1. LiOsB [P4/nmm, tetragonal]: r²SCAN+rVV10 spectral bandwidth of optical hyperbolicity 0.09 eV, C* value in CIELAB colour space 10, CIE L* 62, a* (CIE 1976 L*a*b*) -7, CIELAB b* -7, minimum ħω_p over polarizations 1.94 eV
2. sodium iridate (Na2IrO3) [C2/m, monoclinic]: DFT-r2SCAN spectral bandwidth of optical hyperbolicity 0.31 eV, C* value in CIELAB colour space 12, CIE L* 43, a* (CIE 1976 L*a*b*) 0.00, CIELAB b* -12, flat-surface solar absorptance 79 %
3. GaAl2Ge3 [P2/m, monoclinic]: DFT-r2SCAN spectral bandwidth of optical hyperbolicity 0.00 eV, C* value in CIELAB colour space 1, CIE L* 95, a* (CIE 1976 L*a*b*) 0.00, CIELAB b* -1, minimum ħω_p over polarizations 9.10 eV
4. YSbTe4 [P4/nmm]: r²SCAN+rVV10 spectral bandwidth of optical hyperbolicity 0.99 eV, C* value in CIELAB colour space 16, CIE L* 82, a* (CIE 1976 L*a*b*) 2, CIELAB b* 16, minimum ħω_p over polarizations 0.65 eV
5. SrNiGe2 [Cmcm, orthorhombic]: DFT-r2SCAN spectral bandwidth of optical hyperbolicity 0.00 eV, C* value in CIELAB colour space 6, CIE L* 70, a* (CIE 1976 L*a*b*) 5, CIELAB b* 3, minimum ħω_p over polarizations 3.32 eV
6. SrCu2Si2 [I4/mmm]: DFT-r2SCAN spectral bandwidth of optical hyperbolicity 0.00 eV, C* value in CIELAB colour space 2, CIE L* 68, a* (CIE 1976 L*a*b*) 2, CIELAB b* 0.00, minimum ħω_p over polarizations 5.44 eV
7. MgPtSi [Pnma, orthorhombic]: r²SCAN+rVV10 spectral bandwidth of optical hyperbolicity 0.00 eV, C* value in CIELAB colour space 17, CIE L* 80, a* (CIE 1976 L*a*b*) 0.00, CIELAB b* 17, minimum ħω_p over polarizations 3.13 eV
8. CsTh2Se6 [Immm, orthorhombic]: r²SCAN+rVV10 spectral bandwidth of optical hyperbolicity 1.80 eV, C* value in CIELAB colour space 12, CIE L* 61, a* (CIE 1976 L*a*b*) 3, CIELAB b* 11, minimum ħω_p over polarizations 0.07 eV
9. Ba4PtHg3 [Im-3m]: r²SCAN+rVV10 spectral bandwidth of optical hyperbolicity 0.00 eV, C* value in CIELAB colour space 9, CIE L* 71, a* (CIE 1976 L*a*b*) -7, CIELAB b* -6, minimum ħω_p over polarizations 4.64 eV
10. CsHg2 [Imma, orthorhombic]: r²SCAN+rVV10 spectral bandwidth of optical hyperbolicity 0.00 eV, C* value in CIELAB colour space 14, CIE L* 59, a* (CIE 1976 L*a*b*) -5, CIELAB b* -13, minimum ħω_p over polarizations 2.50 eV
11. YNiGa4Ge2 [R-3m]: r²SCAN+rVV10 spectral bandwidth of optical hyperbolicity 0.00 eV, C* value in CIELAB colour space 1, CIE L* 79, a* (CIE 1976 L*a*b*) 0.00, CIELAB b* 1, minimum ħω_p over polarizations 2.98 eV
12. Mg5CdAs [P4/mmm, tetragonal]: r²SCAN+rVV10 spectral bandwidth of optical hyperbolicity 0.00 eV, C* value in CIELAB colour space 2, CIE L* 83, a* (CIE 1976 L*a*b*) -2, CIELAB b* -1, minimum ħω_p over polarizations 5.42 eV
13. ScNb2AlC2 [P6_3/mmc, hexagonal]: DFT-r2SCAN spectral bandwidth of optical hyperbolicity 0.00 eV, C* value in CIELAB colour space 10, CIE L* 75, a* (CIE 1976 L*a*b*) 0.00, CIELAB b* 10, minimum ħω_p over polarizations 2.28 eV
14. Cs2Au [I4/mmm, tetragonal]: r²SCAN+rVV10 spectral bandwidth of optical hyperbolicity 0.00 eV, C* value in CIELAB colour space 35, CIE L* 26, a* (CIE 1976 L*a*b*) 32, CIELAB b* -15, minimum ħω_p over polarizations 1.79 eV
15. CuI3 [R-3m]: r²SCAN+D4 spectral bandwidth of optical hyperbolicity 0.56 eV, C* value in CIELAB colour space 13, CIE L* 51, a* (CIE 1976 L*a*b*) -5, CIELAB b* 12, plasmonic FOM (−Re ε/Im ε) at 633 nm 0.00
16. Pd2B [P-3m1, trigonal]: DFT-r2SCAN spectral bandwidth of optical hyperbolicity 0.00 eV, C* value in CIELAB colour space 2, CIE L* 74, a* (CIE 1976 L*a*b*) -1, CIELAB b* 2, minimum ħω_p over polarizations 6.68 eV